{"compound": "Sr₃Pd₂Ga₄", "space_group": "C2/m, no. 12", "method": "r2SCAN", "unscreened plasma energy of free electrons [eV]": 4.08, "least unscreened plasma energy over polarisations [eV]": 2.84, "lowest plasmon [eV]": 11.20, "plasmonic quality −ε1/ε2 at 633 nm": 1.1, "sunlight absorbed by an opaque piece [%]": 36, "daylight through a 10 nm film [%]": 45}
{"compound": "Im-3m Ta(100) on P212121 BaGeO3(001)", "method": "r2SCAN+rVV10", "shortest distance across [Å]": 2.06, "interface dipole [eV]": 2.67}
{"compound": "Zr3Cu4Si2 on InP(001)", "method": "r2SCAN with HSE06 band edges", "remark": "this method failed its lab check", "electron barrier [eV]": 0.40, "hole barrier [eV]": 0.94}
{"compound": "BaS₃(100) [P-42₁m] covered by BN(0001) [P6₃/mmc]", "method": "r2SCAN+rVV10 with HSE06 band edges", "valence offset (film less substrate) [eV]": -0.84, "conduction offset (film less substrate) [eV]": 2.22}
{"compound": "AgGaGe₂O₆", "space_group": "C2/c, no. 15", "method": "r2SCAN", "energy above hull [meV/atom]": 89, "cohesive energy [eV/atom]": 4.62, "density [g/cm³]": 4.98}
{"compound": "V₂CrGa₂", "space_group": "C2/m, no. 12", "method": "r2SCAN", "theoretical band gap [eV]": 0.0}
{"compound": "Cu3Mo2O9", "space_group": "Pnma", "method": "r2SCAN", "shear modulus [GPa]": 29.7, "Young's modulus [GPa]": 75.9, "Poisson ratio": 0.28, "density [g/cm³]": 4.51, "hydrostatic bulk modulus [GPa]": 47.6, "universal anisotropy index": 1.3}
{"compound": "HfGeO4", "space_group": "I41/amd", "method": "r2SCAN", "highest polar longitudinal frequency [cm-1]": 905}
{"compound": "Fe3ReO8", "space_group": "P1", "method": "HSE06", "theoretical least direct gap [eV]": 2.74, "density [g/cm³]": 4.00, "energy above competing phases [meV/atom]": 112}
{"compound": "Ga₂Se₅", "space_group": "C2/m, no. 12", "system": "n-type conduction", "method": "r2SCAN with spin–orbit coupling", "Seebeck coefficient at 900 K (doping 1e+18 per cm³) [μV/K]": -593, "Seebeck coefficient at 900 K (doping 1e+19 per cm³) [μV/K]": -397, "Seebeck coefficient at 900 K (doping 1e+20 per cm³) [μV/K]": -215, "Seebeck coefficient at 900 K (doping 1e+21 per cm³) [μV/K]": -78}
{"compound": "Sr₂SnGe₂", "space_group": "P4/mbm, no. 127", "system": "Sn-119 Mossbauer data", "method": "r2SCAN", "isomer shift against CaSnO3 or SnO2 (Sn) [mm/s]": 2.42, "quadrupole splitting (Sn) [mm/s]": 1.79, "field gradient Vzz (Sn) [×10²¹ V/m²]": -21.6, "field gradient's asymmetry (Sn)": 0.00}
{"compound": "Sr2Cu4GaSn3", "space_group": "P-4m2", "method": "r2SCAN", "interband ε2 (3 eV)": 8.5, "interband ε2 (5 eV)": 5.9}
{"compound": "PN2F5", "space_group": "Immm", "method": "DD-PBE0", "theoretical band gap [eV]": 13.8}
{"compound": "C19H7BF10O", "space_group": "P-1", "method": "r2SCAN+rVV10", "electrons per atom (filled shells, O 2p)": 4.4, "band centre from the valence band top (filled shells, O 2p) [eV]": -4.30, "electrons per atom (filled shells, F 2p)": 5.2, "band centre from the valence band top (filled shells, F 2p) [eV]": -6.24}
{"compound": "La₃Pd₂Al₉", "space_group": "Immm, no. 71", "method": "r2SCAN", "bulk modulus [GPa]": 80}
{"compound": "NiCu", "space_group": "C2/m", "method": "r2SCAN", "resistivity times mean free path along worst axis [×10⁻¹⁶ Ω m²]": 13.1}
{"compound": "Rb₂CrO₄", "space_group": "Pnma, no. 62", "method": "r2SCAN", "gap slope with pressure [meV/GPa]": 6.5, "theoretical gap slope with log volume [eV]": -0.18, "theoretical least direct gap slope with log volume [eV]": -0.18, "hydrostatic bulk modulus [GPa]": 28.0}
{"compound": "orthorhombic BaSi₂", "method": "r2SCAN", "rms displacement along one axis at 0 K (Ba) [Å]": 0.042, "rms displacement along one axis at 0 K (Si) [Å]": 0.059}
{"compound": "C₅H₉NS₂", "space_group": "P-1, no. 2", "method": "r2SCAN+rVV10 shifted to the HSE06 gap", "refractive index at 589 nm (at 20° from c)": 1.65, "refractive index at 589 nm (at 41° from b)": 1.84, "refractive index at 589 nm (at 54° from b)": 2.01}
{"compound": "Cu2CaGeSe4", "space_group": "I-42m", "method": "r2SCAN", "hole mass (harmonic mean over directions) [m_e]": 0.758}
{"compound": "Mg₂Cu₅Zn", "space_group": "P4/mmm, no. 123", "method": "r2SCAN", "absorption of a small sphere in water (400 to 700 nm) [μm²/μm³]": 27, "absorption of a small sphere in water (700 to 1350 nm) [μm²/μm³]": 0.59}
{"compound": "MgAlO(PO₄)", "space_group": "P2₁/c, no. 14", "system": "(110) facet, O termination above O, O and P", "method": "r2SCAN", "surface energy [J/m²]": 1.6}
{"compound": "BN", "space_group": "Fmm2, no. 42", "system": "p-type transport", "method": "r2SCAN with spin–orbit coupling", "Seebeck coefficient at 300 K (doping 1e+18 per cm³) [μV/K]": 560, "Seebeck coefficient at 300 K (doping 1e+19 per cm³) [μV/K]": 363, "Seebeck coefficient at 300 K (doping 1e+20 per cm³) [μV/K]": 178, "Seebeck coefficient at 300 K (doping 1e+21 per cm³) [μV/K]": 56}
{"compound": "Ba₆Co₆O₁₆F", "space_group": "Cm, no. 8", "method": "r2SCAN+U", "electrons per atom (filled shells, Ba 5p)": 5.9, "band centre from the valence band top (filled shells, Ba 5p) [eV]": -11.18, "electrons per atom (filled shells, Co 3d)": 6.9, "band centre from the valence band top (filled shells, Co 3d) [eV]": -4.04, "electrons per atom (filled shells, O 2p)": 5.1, "band centre from the valence band top (filled shells, O 2p) [eV]": -2.81}